Simulation summary

## ZrTiSi2 (Amm2, orthorhombic)
PBEsol results
E_f: -0.90 eV/atom

## Tl2NpI2Cl4 (I4/mmm, tetragonal)
r²SCAN+U results
E_f: -1.46 eV/atom

## WMn2In (P4/mmm, tetragonal)
RPA@PBEsol results
remark: doubtful: it includes the strain energy of another functional's geometry
E_f: 0.15 eV/atom

## In2AsP (I-42d, tetragonal)
HSE06+D3 results
E_f: -0.29 eV/atom